Computed values

Calculations on rhombohedral bismuth ferrite (11-20) on cubic SiGe(110) with r2SCAN+rVV10 yield a work of separation of 2.63 J/m², a shortest distance across of 1.66 Å and an interface dipole of -0.538 eV.
With r2SCAN+rVV10, we obtain for monoclinic tantalum diarsenide (20-1) on trigonal BaMg2P2(10-11) (remark: this method failed a lab check: work of separation) a work of separation of 0.88 J/m².
With r2SCAN+rVV10, we obtain for hexagonal BaAgP(10-10) on tetragonal zirconium silicate (110) a work of separation of 0.49 J/m², a shortest distance across of 2.27 Å and an interface dipole of -0.49 eV.
Calculations on hexagonal molybdenum phosphide (0001) on hexagonal cobalt(0001), fit 2 with r2SCAN+rVV10 yield a work of separation of 4.90 J/m², a shortest distance across of 2.43 Å and a contact potential of -0.867 eV.
With r2SCAN+rVV10, we obtain for beryllium oxide (11−20) with a palladium(111) overlayer (remark: this method failed a lab check: a work of adhesion's change between two substrates) a work of separation of 0.940 J/m², a work of adhesion (at most twice the metal's surface energy) of 0.945 J/m² and a contact angle of 120 degrees.
Calculations on cubic TbMg(111) on trigonal lanthanum oxide (0001) with r2SCAN+rVV10 (remark: this method failed a lab check: work of separation) yield a work of separation of 1.31 J/m².
With r2SCAN+rVV10, we obtain for cubic hafnium oxide (110) on cubic zirconia(110), fit 2 a work of separation of 3.77 J/m², a shortest distance across of 2.07 Å and an interface dipole of 0.229 eV.
Calculations on cubic platinum(100) on tetragonal tungsten trioxide (001) with r2SCAN+rVV10 (remark: this method failed a lab check: work of separation) yield a work of separation of 0.709 J/m².
With r2SCAN+rVV10, we obtain for cubic gallium antimonide (110) on monoclinic scandium niobate (110) a work of separation of 0.429 J/m², a shortest distance across of 1.89 Å and an interface dipole of 0.654 eV.
With r2SCAN+rVV10, we obtain for hexagonal carbon(0001) on hexagonal zirconium diboride (11-20) a work of separation of 0.650 J/m², a shortest distance across of 2.71 Å and a contact potential of 0.233 eV.
Calculations on cubic Bi12GeO20(110) on cubic dysprosium oxide (110) with r2SCAN+rVV10 yield a work of separation of 1.27 J/m², a shortest distance across of 2.18 Å and an interface dipole of 0.94 eV.
Calculations on cubic Mo3Ga(110) on cubic copper(110), fit 2 with r2SCAN+rVV10 yield a work of separation of 4.22 J/m², a shortest distance across of 2.53 Å and a contact potential of -0.726 eV.
Calculations on cubic yttrium dihydride (111) on orthorhombic Cu2HgSiSe4(110) with r2SCAN+rVV10 (remark: this method failed a lab check: work of separation) yield a work of separation of 1.27 J/m².
Calculations on P-6m2 ZrTe(10-11) on C2/c ZnSiO3(010) with r2SCAN+rVV10 (remark: this method failed a lab check: work of separation) yield a work of separation of 1.69 J/m².
Calculations on orthorhombic strontium stannate (010) on cubic lithium orthoniobate (100) with r2SCAN+rVV10 yield a work of separation of 2.02 J/m², a shortest distance across of 1.97 Å and an interface dipole of 0.31 eV.
With r2SCAN+rVV10, we obtain for orthorhombic strontium yttrium oxide (001) on cubic germanium(111) a work of separation of 1.34 J/m², a shortest distance across of 1.85 Å and an interface dipole of -1.39 eV.
Calculations on cubic cobalt disilicide (111) on hexagonal Zr2N2S(0001) with r2SCAN+rVV10 (remark: this method failed a lab check: work of separation) yield a work of separation of 2.81 J/m².
Calculations on trigonal SrZn2As2(0001) on trigonal magnesium iodide (0001), fit 2 with r2SCAN+rVV10 yield a work of separation of 0.243 J/m², a shortest distance across of 3.34 Å and an interface dipole of 0.412 eV.
With r2SCAN+rVV10, we obtain for cubic TmMg(110) on cubic zinc sulfide (110) (remark: this method failed a lab check: work of separation) a work of separation of 2.03 J/m².
Calculations on Pa-3 PtP2(100) on Pmc21 InGaN2(100) [wurtzite (11-20)] with r2SCAN+rVV10 yield a work of separation of 3.19 J/m², a shortest distance across of 1.76 Å and an interface dipole of 2.30 eV.
With r2SCAN+rVV10, we obtain for cubic cobalt disilicide (111) on hexagonal Al5C3N(0001) (remark: this method failed a lab check: work of separation) a work of separation of 1.12 J/m².
With r2SCAN+rVV10, we obtain for N-terminated molybdenum mononitride (11−20) with a nickel(001) overlayer a work of separation of 2.64 J/m², a work of adhesion (at most twice the metal's surface energy) of 2.64 J/m², a contact angle of 95 degrees and a spacing of 0.87 Å.
Calculations on P42/nmc ZrO2(100) on F-43m SiC(110) with r2SCAN+rVV10 yield a work of separation of 2.33 J/m², a shortest distance across of 1.71 Å and an interface dipole of -3.17 eV.
With r2SCAN+rVV10, we obtain for orthorhombic strontium hydride (100) on orthorhombic K2PtS2(011) a work of separation of 0.39 J/m², a shortest distance across of 2.65 Å and an interface dipole of 1.12 eV.
With r2SCAN+rVV10, we obtain for rhombohedral cadmium chloride (0001) on trigonal palladium thiophosphate (0001) a work of separation of 0.0876 J/m², a shortest distance across of 3.62 Å and an interface dipole of 0.0504 eV.
With r2SCAN+rVV10, we obtain for cubic zinc selenide (110) on tetragonal germanium dioxide (110) a work of separation of 0.311 J/m², a shortest distance across of 2.11 Å and an interface dipole of 0.0304 eV.
With r2SCAN+rVV10, we obtain for cubic silicon(100) on tetragonal bismuth oxybromide (001) a work of separation of 0.278 J/m², a shortest distance across of 2.87 Å and an interface dipole of 0.693 eV.
With r2SCAN+rVV10, we obtain for monoclinic yttrium niobate (010) on rhombohedral antimony telluride (0001) a work of separation of 0.316 J/m², a shortest distance across of 3.19 Å and an interface dipole of 0.202 eV.
Calculations on trigonal ditantalum nitride (11-2-1) on hexagonal chromium aluminum carbide (0001) with r2SCAN+rVV10 yield a work of separation of 4.89 J/m², a shortest distance across of 2.16 Å and a contact potential of -0.364 eV.
Calculations on Fm-3m HfN(100) on Fm-3m ScN(100) with r2SCAN+rVV10 (remark: this method failed a lab check: work of separation) yield a work of separation of 4.02 J/m².
Calculations on trigonal SrMg2As2(10-11) on tetragonal barium molybdate (101) with r2SCAN+rVV10 yield a work of separation of 0.62 J/m², a shortest distance across of 1.99 Å and an interface dipole of 1.40 eV.
With r2SCAN+rVV10, we obtain for P42/mbc PdSe(001) on R-3m LaCuO2(01-12) a work of separation of 0.80 J/m², a shortest distance across of 2.04 Å and an interface dipole of 1.46 eV.